formula, space group, system, theory, remark, result
As₂In₂ORb₂, C2/m, -, r²SCAN+rVV10, -, constant-volume heat capacity at 50 K 77.0 J/(mol K); constant-volume heat capacity at 100 K 128.1 J/(mol K); constant-volume heat capacity at 200 K 156.8 J/(mol K); constant-volume heat capacity at 298 K 165.2 J/(mol K); constant-volume heat capacity at 600 K 172.2 J/(mol K); constant-volume heat capacity at 1000 K 173.6 J/(mol K)
Cr₄Ir₅V, P4/mmm, -, r²SCAN, -, formation energy relative to the convex hull 20 meV per atom; E_coh 5.73 eV/atom; N(EF) 1.13 per eV per atom; bare Sommerfeld coefficient 26.5 mJ/(mol K²); crystal density 14.86 g/cm3; formation energy with SOC -0.302 eV/atom
CuZrNS, R-3m, -, r²SCAN, -, constant-volume heat capacity at 50 K 19.2 J/(mol K); constant-volume heat capacity at 100 K 44.8 J/(mol K); constant-volume heat capacity at 200 K 72.0 J/(mol K); constant-volume heat capacity at 298 K 84.0 J/(mol K); constant-volume heat capacity at 600 K 95.2 J/(mol K); constant-volume heat capacity at 1000 K 98.0 J/(mol K)
LaPt₃Si₂, C2/m, -, r²SCAN, -, formation energy relative to the convex hull 90 meV per atom; E_coh 6.09 eV/atom; N(EF) 0.44 per eV per atom; bare Sommerfeld coefficient 6.18 mJ/(mol K²); crystal density 11.94 g/cm3; formation energy with SOC -1.018 eV/atom
La₃MgPt₈, R3m, -, r²SCAN, -, formation energy relative to the convex hull 28 meV per atom; E_coh 5.98 eV/atom; N(EF) 0.43 per eV per atom; bare Sommerfeld coefficient 12.1 mJ/(mol K²); crystal density 14.31 g/cm3; formation energy with SOC -1.046 eV/atom
B₂MnRu₅Y₂, P4/mbm, -, r²SCAN, -, formation energy relative to the convex hull 32 meV per atom; E_coh 5.93 eV/atom; N(EF) 0.64 per eV per atom; bare Sommerfeld coefficient 15.0 mJ/(mol K²); crystal density 9.01 g/cm3
ReS₆Se₂V₃, Imm2, on the lattice of Ta3ReS6Se2, PBEsol+DMFT, -, Sommerfeld coefficient γ 35.02 mJ/(mol K²)
TbScGe, I4/mmm, -, r²SCAN, -, formation energy relative to the convex hull 0.0 meV per atom; N(EF) 0.54 per eV per atom; bare Sommerfeld coefficient 3.81 mJ/(mol K²); crystal density 6.57 g/cm3; total moment (4f moments not included) 0.90 μB per formula unit
Au₂Ba₃P₄, C2/m, -, r²SCAN+rVV10, -, formation energy relative to the convex hull 88 meV per atom; E_coh 4.11 eV/atom; N(EF) 0.36 per eV per atom; bare Sommerfeld coefficient 7.74 mJ/(mol K²); crystal density 6.96 g/cm3; formation energy with SOC -0.949 eV/atom
PPaSe, I4/mmm, -, r²SCAN, -, formation energy relative to the convex hull 13 meV per atom; E_coh 5.49 eV/atom; N(EF) 0.69 per eV per atom; bare Sommerfeld coefficient 4.86 mJ/(mol K²); crystal density 8.87 g/cm3; formation energy with SOC -1.406 eV/atom
GaGe₃Sr, P2₁/m, -, r²SCAN, -, formation energy relative to the convex hull 103 meV per atom; E_coh 3.54 eV/atom; N(EF) 0.30 per eV per atom; bare Sommerfeld coefficient 3.55 mJ/(mol K²); crystal density 5.20 g/cm3
Cu₃Pd₂, I4/mmm, -, "r²SCAN, harmonic", -, "ω_upper/ω_lower of the lowest phonon gap (r2SCAN, 1 if none) 1; phonon zero-point energy computed with the r2SCAN functional 29.2 meV per atom; r2SCAN vibrational entropy at 298 K 173.0 J/(mol K)"
Cl₄K₂Ni, P4/mmm, -, r²SCAN, -, minimum optical phonon frequency ω_min at the Γ point (imaginary modes negative) 91.52 cm⁻¹; directionally averaged linear coefficient of thermal expansion (CTE) at 300 K 35.08 ppm/°C; CTE perpendicular to c at 300 K 23.27 ppm/°C; αc at 300 K 58.70 ppm/°C; Grüneisen constant γ at 300 K 1.220; heat capacity Cp at 300 K 170.45 J/(mol K)
Ba2PdAu3Sn4, P-4m2, -, r²SCAN, -, formation energy relative to the convex hull 5 meV per atom; E_coh 3.81 eV/atom; N(EF) 0.47 per eV per atom; bare Sommerfeld coefficient 11.1 mJ/(mol K²); crystal density 9.29 g/cm3; formation energy with SOC -0.674 eV/atom
CoGeMn, P6̄2m, -, r²SCAN, -, formation energy relative to the convex hull 83 meV per atom; E_coh 4.10 eV/atom; N(EF) 0.43 per eV per atom; bare Sommerfeld coefficient 3.06 mJ/(mol K²); crystal density 8.15 g/cm3
Ag2GaSn, P21/m, -, r²SCAN, -, formation energy relative to the convex hull 95 meV per atom; E_coh 2.87 eV/atom; N(EF) 0.30 per eV per atom; bare Sommerfeld coefficient 2.84 mJ/(mol K²); crystal density 8.28 g/cm3; formation energy with SOC 0.086 eV/atom
LiBa3Ti5Ta3O21, Cmc21, element: Ti, "r²SCAN, harmonic, at constant volume", -, harmonic phonon specific heat Cph at 298 K using the r2SCAN functional 630 J/(mol K)
Sc6HfIn, P4/mmm, -, r²SCAN, -, formation energy relative to the convex hull 69 meV per atom; E_coh 4.24 eV/atom; N(EF) 0.91 per eV per atom; bare Sommerfeld coefficient 17.12 mJ/(mol K²); crystal density 4.96 g/cm3; formation energy with SOC -0.125 eV/atom
Au₂Ca₆Mg, Immm, -, r²SCAN, -, formation energy relative to the convex hull 22 meV per atom; E_coh 2.78 eV/atom; N(EF) 0.79 per eV per atom; bare Sommerfeld coefficient 16.74 mJ/(mol K²); crystal density 3.83 g/cm3; formation energy with SOC -0.456 eV/atom
"amorphous silicon-arsenic-selenium (15 at.% Si, 6 at.% As and 79 at.% Se)", -, -, r²SCAN+rVV10, a learned potential made the glass, vibrational entropy at 300 K 4.81 k_B per atom; phonon zero-point energy 31.5 meV per atom
CoFeGdSi₂, I4̄m2, -, r²SCAN, -, formation energy relative to the convex hull 20 meV per atom; E_coh 5.17 eV/atom; N(EF) 0.44 per eV per atom; bare Sommerfeld coefficient 5.25 mJ/(mol K²); crystal density 7.29 g/cm3
HfNi₉Sc₂, P6₃/mmc, -, r²SCAN, -, formation energy relative to the convex hull 32 meV per atom; E_coh 5.09 eV/atom; N(EF) 0.83 per eV per atom; bare Sommerfeld coefficient 23.5 mJ/(mol K²); crystal density 8.62 g/cm3; formation energy with SOC -0.401 eV/atom
AuTi₂V, Ama2, -, PBEsol+DMFT, -, Sommerfeld coefficient γ 12.520 mJ/(mol K²)
BaLaNO, Pca2₁, -, r²SCAN, -, phonon entropy Sph(50 K) 17.2 J/(mol K); phonon entropy Sph(100 K) 46.0 J/(mol K); phonon entropy Sph(200 K) 93.2 J/(mol K); phonon entropy Sph(298 K) 127.6 J/(mol K); phonon entropy Sph(600 K) 193.2 J/(mol K); phonon entropy Sph(1000 K) 243.2 J/(mol K)
Sc3Pd7Si4, C2/m, -, r²SCAN, -, formation energy relative to the convex hull 17 meV per atom; E_coh 5.15 eV/atom; N(EF) 0.47 per eV per atom; bare Sommerfeld coefficient 15.5 mJ/(mol K²); crystal density 7.44 g/cm3
Y3RhAl3Ge2, P-62m, -, PBEsol+DMFT, "doubtful: the k-mesh, or the interpolation on it, may be too coarse", Sommerfeld coefficient γ 6.066 mJ/(mol K²)
V2Ru3Pd3, Pmmm, -, r²SCAN, -, formation energy relative to the convex hull 113 meV per atom; E_coh 5.19 eV/atom; N(EF) 0.68 per eV per atom; bare Sommerfeld coefficient 12.72 mJ/(mol K²); crystal density 10.92 g/cm3
TiW₂ (001) surface, I4/mmm, 9.5 Å film, PBEsol+DMFT, -, Sommerfeld coefficient γ 14.601 mJ/(mol K²)
GaMnRuW, F4̄3m, -, r²SCAN, -, formation energy relative to the convex hull 166 meV per atom; E_coh 5.17 eV/atom; N(EF) 0.13 per eV per atom; bare Sommerfeld coefficient 1.24 mJ/(mol K²); crystal density 12.69 g/cm3; formation energy with SOC -0.076 eV/atom
amorphous Co₄Nb, -, -, r²SCAN, a learned potential made the glass, vibrational entropy at 300 K 3.70 k_B per atom; phonon zero-point energy 34.6 meV per atom
BiMnSe2I, C2/m, -, r²SCAN+rVV10, -, phonon entropy Sph(50 K) 42.0 J/(mol K); phonon entropy Sph(100 K) 99.0 J/(mol K); phonon entropy Sph(200 K) 175.5 J/(mol K); phonon entropy Sph(298 K) 223.0 J/(mol K); phonon entropy Sph(600 K) 309.0 J/(mol K); phonon entropy Sph(1000 K) 372.5 J/(mol K)
Au₂F₈Sr, I4̄, -, r²SCAN, -, phonon entropy Sph(50 K) 52 J/(mol K); phonon entropy Sph(100 K) 123 J/(mol K); phonon entropy Sph(200 K) 241 J/(mol K); phonon entropy Sph(298 K) 328 J/(mol K); phonon entropy Sph(600 K) 502 J/(mol K); phonon entropy Sph(1000 K) 637 J/(mol K)